DFT results

According to DFT-PBEsol, Mo2Ge3 [I4/mmm] has a mean density of states in a window of roughly ±0.2 eV centred on E_F of 0.605 states/eV per atom, a Hill shear modulus of 74.53 GPa, a Young's modulus (Voigt–Reuss–Hill average) of 197.2 GPa, an elastic modulus C11 of 319.0 GPa, an elastic modulus C12 of 125.1 GPa and an elastic modulus C13 of 112.1 GPa.